AM05 predicts that Ca3Cd2 (Immm) has a unit cell volume (Z = 2) of 309.4 Å³ and a volume per atom of 30.94 Å³.
r2SCAN+rVV10 predicts that WMo2Te4Se2 (P3m1) has a unit cell volume of 221.7 Å³ and a number of formula units Z of 1.